compound, symmetry, experimental value, method, E_form [eV per atom]
Mg₂Cd₂HgTe₅, Imm2, -, PBEsol+D3, -0.41
dipotassium peroxide, Cmce, formation enthalpy = -495.8 kJ/mol (298 K), r²SCAN, -1.18